Computed values

1. MnO(OH) [Cm, monoclinic]: r2SCAN+U+rVV10 mass density 3.98 g/cm³, decomposition energy (negative if stable) 39 meV/atom [experiment: MnO(OH) (manganite, P21/c): density = 4.3 g/cm³ (specific gravity)]